RhBiSe (P213), under 1.5 GPa pressure by GGA-PBEsol → strong-absorption onset (α = 10 μm⁻¹) 0.891 eV, 589 nm reflectivity 53.32 %, real part of the complex refractive index at 589 nm 3.975, extinction coefficient κ (λ = 589 nm) 3.051, real part of the complex refractive index at 193 nm 1.589, extinction coefficient κ (λ = 193 nm) 1.702
PbAl2ZrO6 (Amm2) by HSE → strong-absorption onset (α = 10 μm⁻¹) 5.478 eV, 589 nm reflectivity 11.96 %, real part of the complex refractive index at 589 nm 2.057, extinction coefficient κ (λ = 589 nm) 0.000, real part of the complex refractive index at 193 nm 2.510, extinction coefficient κ (λ = 193 nm) 0.715
KSrBi (P4/nmm) by r²SCAN → strong-absorption onset (α = 10 μm⁻¹) 2.029 eV, 589 nm reflectivity 29.36 %, real part of the complex refractive index at 589 nm 3.267, extinction coefficient κ (λ = 589 nm) 0.543, real part of the complex refractive index at 193 nm 1.089, extinction coefficient κ (λ = 193 nm) 0.968
Ba2Sc2O5 (Pbam), under 2 GPa pressure by GGA-PBEsol → strong-absorption onset (α = 10 μm⁻¹) 4.409 eV, 589 nm reflectivity 15.02 %, real part of the complex refractive index at 589 nm 2.265, extinction coefficient κ (λ = 589 nm) 0.000, real part of the complex refractive index at 193 nm 2.301, extinction coefficient κ (λ = 193 nm) 1.221